Simulation summary

r2SCAN run on tungsten boride (W3B2) in P4/mbm finished: unit cell volume = 114.8 Å³, number of formula units Z = 2, volume per atom = 11.48 Å³
PBE run on Au7Pd3Sn2Bi3 intermetallic in P3m1 finished: unit cell volume (15 atoms) = 339.2 Å³
PET-OMat-S (machine-learned potential) run on Ti5V3C2N2 in Cm finished: unit cell volume = 289.9 Å³, number of formula units Z = 2, volume per atom = 12.08 Å³
r2SCAN+D3(BJ) run on copper(I) dicyanamide in Cmcm finished: unit cell volume (24 atoms) = 308.1 Å³
r2SCAN+rVV10 run on K2HgGeSe4 in I-42m finished: unit cell volume = 433.0 Å³, number of atoms in the cell = 16
HSE06 run on Cu2Sb-type MnAlGe in P4/nmm (remark: doubtful) finished: unit cell volume (6 atoms) = 99.19 Å³
r2SCAN+rVV10 run on molybdenum dioxydifluoride in P63 finished: unit cell volume (Z = 6) = 485.1 Å³, volume per atom = 16.17 Å³
PBE run on tantalum nitride (Ta3N4) in I-43d finished: unit cell volume (28 atoms) = 279.2 Å³
r2SCAN run on CaLa5Sn3 intermetallic in Pnma finished: unit cell volume = 1253 Å³, number of atoms in the cell = 36
r2SCAN+rVV10 run on Rb3NbTeS3 in F-43m finished: unit cell volume (Z = 16) = 4410 Å³
r2SCAN run on Hg2WTe2O8 in P-1 finished: unit cell volume = 485.4 Å³, number of atoms in the cell = 26, volume per atom = 18.67 Å³
r2SCAN run on niobium vanadium oxide (NbV3O8) in Pm finished: unit cell volume (Z = 1) = 137.2 Å³, volume per atom = 11.44 Å³
LDA run on D019 Ni3Sn finished: unit cell volume = 96.79 Å³, number of formula units Z = 2
r2SCAN run on Ca26Mg(O2)27 in I4/mmm finished: unit cell volume (Z = 2) = 1933 Å³
SevenNet-0 (machine-learned potential) run on V2TaMoO8 in Cmmm finished: unit cell volume (24 atoms) = 271.9 Å³
r2SCAN run on beryllium zinc telluride (BeZn2Te3) in Cc finished: unit cell volume = 634.5 Å³, number of atoms in the cell = 24